Calculated properties

| crystal | symmetry | method | remark | result |
|---|---|---|---|---|
| AgCd | Pm-3m | PBEsol | - | unit cell volume 35.60 Å³; number of atoms in the cell 2 |
| ScZn2Ga2 | I4/mmm | MACE-MPA-0 (machine-learned potential) | - | unit cell volume (10 atoms) 174.3 Å³ |
| orthorhombic Ba3As4 | Fdd2, no. 43 | r2SCAN+rVV10 | - | unit cell volume (56 atoms) 1831 Å³; volume per atom 32.70 Å³ |
| Heusler FeCo2Ge | Fm-3m, no. 225 | PBEsol | doubtful | unit cell volume 180.2 Å³; number of formula units Z 4 |
| cubic NaBaCdSb | F-43m, no. 216 | PBEsol | - | unit cell volume 499.3 Å³; number of formula units Z 4 |
| cubic CsVF3 | - | HSE06 | - | unit cell volume 78.98 Å³; number of atoms in the cell 5 |
| CsAuTe | Pmma | HSEsol | - | unit cell volume (6 atoms) 234.0 Å³ |
| tetragonal BaPd2GeAs | I4/mmm, no. 139 | r2SCAN+rVV10 | - | unit cell volume 414.6 Å³; number of atoms in the cell 20; volume per atom 20.73 Å³ |
| hexagonal NaMn3Si3 | P6_3/m, no. 176 | r2SCAN | - | unit cell volume 201.9 Å³; number of atoms in the cell 14 |
| Li3CuFe2O6 | C2/m | r2SCAN | - | unit cell volume (Z = 2) 213.4 Å³ |
| (S4)(BBr4)2 | P-1 | r2SCAN+D4 | - | unit cell volume (14 atoms) 393.5 Å³; volume per atom 28.11 Å³ |
| CePO4 | P21/c | PBE | - | unit cell volume (Z = 4) 310.1 Å³ |
| TlMgInCl6 | P312 | PBEsol | - | unit cell volume (Z = 1) 256.9 Å³ |
| hexagonal Ta2ZnAl3 | P6_3/mmc, no. 194 | r2SCAN | - | unit cell volume (Z = 2) 182.4 Å³; volume per atom 15.20 Å³ |
| Tl2Hg3Te4 | C2/c | revTPSS | - | unit cell volume (36 atoms) 1145 Å³; volume per atom 31.81 Å³ |
| monoclinic AlB7N6P2 | Cm, no. 8 | PBE+D3(BJ) | - | unit cell volume 346.6 Å³; number of atoms in the cell 32; volume per atom 10.83 Å³ |
| rhombohedral MgSnCu3Ag | R3m, no. 160 | HSE06 | - | unit cell volume (hexagonal axes) 287.5 Å³; number of atoms in the cell 18 |
| hexagonal Ti7NbS8 | P-6m2, no. 187 | GFN1-xTB (tight binding) | - | unit cell volume (16 atoms) 237.6 Å³; volume per atom 14.85 Å³ |
| Cd3HgZn4Se8 | R3m | MACE-MPA-0 (machine-learned potential) | - | unit cell volume (hexagonal axes) 1292 Å³; number of formula units Z 3; volume per atom 26.93 Å³ |
| Sr8P5I | I-4 | r2SCAN+rVV10 | - | unit cell volume (28 atoms) 817.3 Å³; volume per atom 29.19 Å³ |
| trigonal Ba2CN2H2 | P-3m1, no. 164 | B1WC | - | unit cell volume 139.2 Å³; number of atoms in the cell 7 |
| tetragonal TaCo2Ni | P4/mmm, no. 123 | MACE-MPA-0 (machine-learned potential) | - | unit cell volume (Z = 1) 48.95 Å³; volume per atom 12.24 Å³ |
| orthorhombic EuCo6Si6 | Immm, no. 71 | PBE+U | - | unit cell volume (Z = 2) 326.6 Å³; volume per atom 12.56 Å³ |
| Cd4ZnSeTe4 | I-4m2 | PBEsol | - | unit cell volume 633.5 Å³; number of formula units Z 2; volume per atom 31.67 Å³ |
| tetragonal Sr2Pt3AgSn4 | P-4m2, no. 115 | r2SCAN | - | unit cell volume 235.9 Å³; number of formula units Z 1 |
| wurtzite BP | P63mc | LDA | - | unit cell volume (4 atoms) 45.35 Å³ |
| orthorhombic Ta3Ge2Si4 | Fmm2, no. 42 | MACE-MPA-0 (machine-learned potential) | - | unit cell volume (Z = 4) 546.1 Å³; volume per atom 15.17 Å³ |
| monoclinic ZrSi2S6 | C2/c, no. 15 | r2SCAN+rVV10 | - | unit cell volume 1657 Å³; number of atoms in the cell 72 |
| tetragonal Co4PdPt4Ni4 | I4/m, no. 87 | PBEsol | - | unit cell volume (26 atoms) 320.5 Å³ |
| monoclinic CaSnSe2 | C2/m, no. 12 | MS-PBEl | - | unit cell volume (8 atoms) 218.9 Å³ |
| hexagonal Pr2Ni2Br | P6_3/mmc, no. 194 | r2SCAN+rVV10 | - | unit cell volume 233.3 Å³; number of formula units Z 2; volume per atom 23.33 Å³ |
| tetragonal MgV2Rh3 | P4/mmm, no. 123 | r2SCAN | - | unit cell volume (Z = 1) 84.41 Å³ |